With r²SCAN+U+rVV10, we obtain for monoclinic RuCoRbCl6 [No. 5] a unit cell volume (Z = 2) of 489.4 Å³.